Computed values

With HSE, we obtain for Ca<sub>7</sub>Mn<sub>16</sub>BeAs<sub>16</sub> (Cm, no. 8) a cell volume (Z = 2) of 1769 Å³. Calculations on Ni<sub>5</sub>Cu<sub>7</sub> (C2/m, no. 12) with r²SCAN yield a cell volume (24 atoms) of 263.5 Å³ and a volume per atom of 10.98 Å³.